Computed values

Calculations on monoclinic Ga2S3 (Cc) (at 600 K) with r²SCAN yield a median mean free path (MFP) of heat-conducting phonons of 51 nm, a κ-weighted median phonon speed of 2.5 km s⁻¹ and a thermal-conductivity-weighted median phonon lifetime of 16 ps.

With r²SCAN, we obtain for CaHfAs₂O₈ (I4̄m2) (at 600 K) a median mean free path (MFP) of heat-conducting phonons of 16 nm, a κ-weighted median phonon speed of 3.2 km s⁻¹ and a thermal-conductivity-weighted median phonon lifetime of 4.4 ps.

With r²SCAN+rVV10, we obtain for FrAs₄O₆Cl (P6/mmm) (at 300 K) a median mean free path (MFP) of heat-conducting phonons of 5.7 nm, a κ-weighted median phonon speed of 3.0 km s⁻¹ and a thermal-conductivity-weighted median phonon lifetime of 1.7 ps.

With r²SCAN, we obtain for Pr₄Na₅Ge₄O₁₆F (I4̄) (at 300 K) a median mean free path (MFP) of heat-conducting phonons of 14 nm, a κ-weighted median phonon speed of 2.6 km s⁻¹ and a thermal-conductivity-weighted median phonon lifetime of 5.2 ps.